First-principles data

Crystal	Symmetry	Functional	M_tot [μB per formula unit]	Saturation magnetisation μ_0M_s [T]	Spin polarization at EF [%]
PuCm2O6	#164	r2SCAN+U	16	1.57	100